DFT results

CuBeCr4S8 in F-43m
functional: r²SCAN
plasma frequency: 1.19 eV
rms Fermi velocity: 1.36 ×10⁵ m/s
resistivity times mean free path: 52.4 ×10⁻¹⁶ Ω m²
spin polarisation of current: 98 %